First-principles data

Crystal, Space group, Case, Theory, Result
B₆Ba₂CoO₁₂, R-3, -, r2SCAN+U, vibrational contribution to the entropy at 50 K 27 J/(mol K); vibrational contribution to the entropy at 100 K 99 J/(mol K); vibrational contribution to the entropy at 200 K 235 J/(mol K); vibrational contribution to the entropy at 298 K 346 J/(mol K); vibrational contribution to the entropy at 600 K 607 J/(mol K); vibrational contribution to the entropy at 1000 K 840 J/(mol K)
NaCaRh4Ge4, P4/mmm, -, r²SCAN, energy above the convex hull 3 meV atom⁻¹; cohesive energy per atom 4.75 eV/atom; total density of states (TDOS) at E_F 0.31 per eV per atom; unenhanced Sommerfeld coefficient γ 7.2 mJ/(mol K²); density 7.16 g cm⁻³
Sc8CoAl3, P63mc, -, r²SCAN, energy above the convex hull 0.0 meV atom⁻¹; cohesive energy per atom 4.32 eV/atom; total density of states (TDOS) at E_F 0.21 per eV per atom; unenhanced Sommerfeld coefficient γ 6.1 mJ/(mol K²); density 3.34 g cm⁻³
As₂Ga₄PSb, Pmm2, -, PBEsol, lowest zone-center optical phonon frequency (negative if imaginary) 55.80 cm⁻¹; mean coefficient of linear thermal expansion at T = 300 K 6.040 10⁻⁶/K; macroscopic Grüneisen parameter at 300 K 0.738; heat capacity C_p at 300 K 185.52 J/(mol K); entropy (298.15 K) 263.36 J/(mol K)
Cr₃Hf₂Si, R-3m, -, r²SCAN, energy above the convex hull 202 meV atom⁻¹; cohesive energy per atom 4.83 eV/atom; total density of states (TDOS) at E_F 0.83 per eV per atom; unenhanced Sommerfeld coefficient γ 11.70 mJ/(mol K²); density 10.08 g cm⁻³; ΔH_f (incl. SOC) -0.197 eV/atom
Ba₃BiSn₄, I4/mcm, -, r²SCAN, energy above the convex hull 25 meV atom⁻¹; cohesive energy per atom 3.45 eV/atom; total density of states (TDOS) at E_F 0.58 per eV per atom; unenhanced Sommerfeld coefficient γ 10.96 mJ/(mol K²); density 6.27 g cm⁻³; ΔH_f (incl. SOC) -0.787 eV/atom
ortho-II YBCO6.5 (Ba4Y2Cu6O13), -, -, r²SCAN, energy above the convex hull 4 meV atom⁻¹; cohesive energy per atom 5.16 eV/atom; total density of states (TDOS) at E_F 0.26 per eV per atom; unenhanced Sommerfeld coefficient γ 15.2 mJ/(mol K²); density 6.28 g cm⁻³
Ti3Pd4In2, P-3m1, "(0001) surface, 8.5 Å film", PBEsol+DMFT, linear specific heat coefficient γ 29.187 mJ/(mol K²)
CoIn₃, P4₂/mnm, -, r²SCAN, heat capacity C_v at 50 K 43.2 J/(mol K); heat capacity C_v at 100 K 74.8 J/(mol K); heat capacity C_v at 200 K 92.0 J/(mol K); heat capacity C_v at 298 K 96.0 J/(mol K); heat capacity C_v at 600 K 98.8 J/(mol K); heat capacity C_v at 1000 K 99.6 J/(mol K)
B₂C₃Th₂, Pnnm, -, r²SCAN, energy above the convex hull 0.0 meV atom⁻¹; cohesive energy per atom 7.27 eV/atom; total density of states (TDOS) at E_F 0.18 per eV per atom; unenhanced Sommerfeld coefficient γ 3.01 mJ/(mol K²); density 9.02 g cm⁻³; ΔH_f (incl. SOC) -0.536 eV/atom
Pt₂RhSn₄, C2/m, -, r²SCAN, energy above the convex hull 52 meV atom⁻¹; cohesive energy per atom 4.73 eV/atom; total density of states (TDOS) at E_F 0.32 per eV per atom; unenhanced Sommerfeld coefficient γ 5.32 mJ/(mol K²); density 10.9 g cm⁻³; ΔH_f (incl. SOC) -0.447 eV/atom
Al₇Ga₆Sc₄, Im-3m, -, r²SCAN, energy above the convex hull 63 meV atom⁻¹; cohesive energy per atom 3.84 eV/atom; total density of states (TDOS) at E_F 0.36 per eV per atom; unenhanced Sommerfeld coefficient γ 14.4 mJ/(mol K²); density 4.43 g cm⁻³